Crystal & Space group & Case & Method & Result \\
\hline
La4Pt3Ag & Pmm2 & spin-orbit: if heavy & Eliashberg theory (on r2SCAN's linear response, with PBEsol's spin-orbit correction) & clean-limit coherence length (r2SCAN, with any SOC correction) 836 nm; electron–phonon coupling constant times mean square phonon energy (r2SCAN, including any spin–orbit correction) 45 meV² \\
Sn6SbAs7 & R-3 & spin-orbit: if heavy & Eliashberg theory (on r2SCAN's linear response, with PBEsol's spin-orbit correction) & clean-limit coherence length (r2SCAN, with any SOC correction) 190 nm; r2SCAN pairing gap variation over the Fermi surface, with spin-orbit correction if any 27 %; electron–phonon coupling constant times mean square phonon energy (r2SCAN, including any spin–orbit correction) 129 meV² \\